| Formula | Symmetry | Theory | Remark | Result |
|---|---|---|---|---|
| HfPbO$_{4}$ | P-42$_{1}$m | BLYP | - | unit cell volume 170.7 Å³; number of atoms in the cell 12 |
| Ba$_{2}$CaZn$_{3}$O$_{3}$S$_{3}$ | R3 | MACE-MPA-0 (machine-learned potential) | - | unit cell volume (hexagonal axes, Z = 3) 739.7 Å³ |
| Hf$_{4}$CO$_{2}$N | P4/mmm | r²SCAN | - | unit cell volume (Z = 2) 186.8 Å³ |
| ZnHgAs$_{4}$ | F222 | r²SCAN | - | unit cell volume 569.6 Å³; number of formula units Z 4 |
| Sc$_{4}$InBP$_{6}$ | P3m1 | r²SCAN | - | unit cell volume 270.2 Å³; number of atoms in the cell 12 |
| NdRu2O5 | No. 55 | r²SCAN | - | unit cell volume (32 atoms) 388.2 Å³ |
| HfRuSi | P-6m2 | MS-B86bl | - | unit cell volume (Z = 1) 47.49 Å³ |
| Mg$_{4}$InGa$_{3}$Sb$_{4}$Se$_{4}$ | P3m1 | r²SCAN+rVV10 | - | unit cell volume (16 atoms) 452.2 Å³ |
| Ag$_{2}$MgTe$_{2}$ | P-3m1 | r²SCAN+rVV10 | - | unit cell volume (5 atoms) 124.2 Å³ |
| Zr$_{3}$TaSe$_{8}$ | C2/m | r²SCAN+D3(BJ) | - | unit cell volume (24 atoms) 588.3 Å³ |
| La3MgZn8 | R3m | r²SCAN | - | unit cell volume (hexagonal axes) 722.2 Å³; number of formula units Z 3 |
| TiGeO$_{4}$ | Cmmm | LDA | - | unit cell volume 116.5 Å³; number of atoms in the cell 12 |
| CsGeN | P4/nmm | HSE06 | - | unit cell volume (Z = 2) 213.8 Å³; volume per atom 35.63 Å³ |
| Sr$_{4}$Pd$_{4}$Au$_{4}$As$_{4}$BiSb$_{3}$ | I4mm | PBEsol | - | unit cell volume 904.4 Å³; number of formula units Z 2 |
| Cu$_{2}$ZrAs$_{2}$ | P-3m1 | WC | - | unit cell volume 84.06 Å³; number of formula units Z 1; volume per atom 16.81 Å³ |
| TiTaSTe$_{3}$ | P3m1 | r²SCAN+rVV10 | - | unit cell volume (6 atoms) 152.9 Å³; volume per atom 25.49 Å³ |
| HfZr3Au2 | P4mm | HSE06 | - | unit cell volume 125.8 Å³; number of atoms in the cell 6 |
| hcp Sr | - | BLYP | doubtful: the pseudopotential, basis or grid may have caused an error | unit cell volume 102.8 Å³; number of atoms in the cell 2 |
| PbMg$_{2}$IBr$_{5}$ | Pm | PBEsol+D3(BJ) | - | unit cell volume 502.0 Å³; number of atoms in the cell 18 |
| BaAg2Ga2 | I4/mmm | SevenNet-l3i5 (machine-learned potential) | doubtful: it relaxed to a cell whose proportions differ from the given one's by over 8% | unit cell volume 240.8 Å³; number of formula units Z 2 |
| PtSbSe | Pmn2$_{1}$ | r²SCAN | - | unit cell volume 135.7 Å³; number of formula units Z 2 |
| Mg4In3 | P63/m | r²SCAN | - | unit cell volume (14 atoms) 321.7 Å³ |
| TiVGe | Ima2 | MACE-MPA-0 (machine-learned potential) | - | unit cell volume (Z = 4) 181.9 Å³ |
| RhPt$_{3}$ | I4/mmm | optB88-vdW | - | unit cell volume 122.9 Å³; number of atoms in the cell 8 |
| SnGeSeTe | Pmc2$_{1}$ | LDA | - | unit cell volume (8 atoms) 209.1 Å³ |
| BaYCo2O5 | Pmma | r²SCAN | - | unit cell volume (18 atoms) 225.2 Å³ |
| Bi$_{4}$PdRh | P2/m | HSE06 | - | unit cell volume 146.0 Å³; number of formula units Z 1 |
| TiSi | Cmmm | LDA | - | unit cell volume 54.98 Å³; number of atoms in the cell 4 |
| Ni$_{4}$Ga$_{3}$Ge$_{4}$ | R-3m | LDA | - | unit cell volume (hexagonal axes) 460.7 Å³; number of formula units Z 3 |
| MgCd$_{4}$Te$_{3}$S$_{2}$ | Cm | PET-OMat-S (machine-learned potential) | - | unit cell volume 629.0 Å³; number of formula units Z 2 |
| Zr$_{4}$O$_{2}$SbS | P-6m2 | r²SCAN | - | unit cell volume (Z = 1) 129.9 Å³ |
| NaBa3NpO6 | R-3c | r²SCAN+U | - | unit cell volume (hexagonal axes) 1177 Å³; number of formula units Z 6 |